Calculated properties

Sr3Pt2In3 (C2/m) by r2SCAN (remark: metallic, and in good metals electrons carry most of the heat) → bulk over shear modulus 2.08, longitudinal sound speed 3.12 km/s, transverse sound speed 1.69 km/s, mean sound speed 1.88 km/s, Debye temperature 183 K, minimum lattice thermal conductivity 0.39 W/(m K)
Sc4SnTe3 (I4/mmm) by r2SCAN+rVV10 (remark: metallic, and in good metals electrons carry most of the heat) → bulk over shear modulus 1.71, longitudinal sound speed 4.66 km/s, transverse sound speed 2.67 km/s, mean sound speed 2.96 km/s, Debye temperature 301 K, minimum lattice thermal conductivity 0.65 W/(m K)
Sr2In (Pnma) by r2SCAN (remark: metallic, and in good metals electrons carry most of the heat) → bulk over shear modulus 1.92, longitudinal sound speed 3.04 km/s, transverse sound speed 1.68 km/s, mean sound speed 1.88 km/s, Debye temperature 164 K, minimum lattice thermal conductivity 0.31 W/(m K)
La3Y3MgS8 (R-3m) by r2SCAN (remark: metallic, and in good metals electrons carry most of the heat) → bulk over shear modulus 1.82, longitudinal sound speed 5.61 km/s, transverse sound speed 3.16 km/s, mean sound speed 3.51 km/s, Debye temperature 362 K, minimum lattice thermal conductivity 0.79 W/(m K)
V6RhGe (Pm-3) by r2SCAN (remark: metallic, and in good metals electrons carry most of the heat) → bulk over shear modulus 2.14, longitudinal sound speed 6.79 km/s, transverse sound speed 3.64 km/s, mean sound speed 4.07 km/s, Debye temperature 511 K, minimum lattice thermal conductivity 1.4 W/(m K)
V3Te (Pm-3n) by r2SCAN (remark: metallic, and in good metals electrons carry most of the heat) → bulk over shear modulus 1.79, longitudinal sound speed 6.45 km/s, transverse sound speed 3.65 km/s, mean sound speed 4.06 km/s, Debye temperature 495 K, minimum lattice thermal conductivity 1.3 W/(m K)
Hf2Pt9Cu (P4/mmm) by r2SCAN (remark: metallic, and in good metals electrons carry most of the heat) → bulk over shear modulus 2.68, longitudinal sound speed 4.35 km/s, transverse sound speed 2.17 km/s, mean sound speed 2.43 km/s, Debye temperature 290 K, minimum lattice thermal conductivity 0.78 W/(m K)
Ca3Zn2In (P4/mmm) by r2SCAN (remark: metallic, and in good metals electrons carry most of the heat) → bulk over shear modulus 1.50, longitudinal sound speed 4.23 km/s, transverse sound speed 2.51 km/s, mean sound speed 2.78 km/s, Debye temperature 280 K, minimum lattice thermal conductivity 0.59 W/(m K)
silver(I) carbonate (P2_1/m) by r2SCAN → bulk over shear modulus 3.87, longitudinal sound speed 3.78 km/s, transverse sound speed 1.66 km/s, mean sound speed 1.87 km/s, Debye temperature 240 K, minimum lattice thermal conductivity 0.73 W/(m K)
Ta5Rh4Pd (P4/mmm) by r2SCAN (remark: metallic, and in good metals electrons carry most of the heat) → bulk over shear modulus 2.87, longitudinal sound speed 4.91 km/s, transverse sound speed 2.40 km/s, mean sound speed 2.69 km/s, Debye temperature 320 K, minimum lattice thermal conductivity 0.86 W/(m K)
La3Co4Si4 (I-43m) by r2SCAN (remark: metallic, and in good metals electrons carry most of the heat) → bulk over shear modulus 1.62, longitudinal sound speed 5.41 km/s, transverse sound speed 3.15 km/s, mean sound speed 3.50 km/s, Debye temperature 399 K, minimum lattice thermal conductivity 0.96 W/(m K)
BaTi(PO4)2 (P-3m1) by r2SCAN → bulk over shear modulus 2.00, longitudinal sound speed 6.03 km/s, transverse sound speed 3.30 km/s, mean sound speed 3.68 km/s, Debye temperature 454 K, minimum lattice thermal conductivity 1.2 W/(m K)
Sc2TaRu3 (Cmmm) by r2SCAN (remark: metallic, and in good metals electrons carry most of the heat) → bulk over shear modulus 1.97, longitudinal sound speed 5.68 km/s, transverse sound speed 3.12 km/s, mean sound speed 3.48 km/s, Debye temperature 411 K, minimum lattice thermal conductivity 1.0 W/(m K)
Si2Se (Cmcm) by r2SCAN+rVV10 → bulk over shear modulus 1.48, longitudinal sound speed 4.83 km/s, transverse sound speed 2.88 km/s, mean sound speed 3.19 km/s, Debye temperature 335 K, minimum lattice thermal conductivity 0.73 W/(m K)
CeNiAl (P-62m) by r2SCAN (remark: metallic, and in good metals electrons carry most of the heat) → bulk over shear modulus 2.29, longitudinal sound speed 4.74 km/s, transverse sound speed 2.49 km/s, mean sound speed 2.78 km/s, Debye temperature 315 K, minimum lattice thermal conductivity 0.78 W/(m K)
Nd4Rh4Ge3 (C2/c) by r2SCAN (remark: metallic, and in good metals electrons carry most of the heat) → bulk over shear modulus 2.74, longitudinal sound speed 4.23 km/s, transverse sound speed 2.10 km/s, mean sound speed 2.35 km/s, Debye temperature 256 K, minimum lattice thermal conductivity 0.62 W/(m K)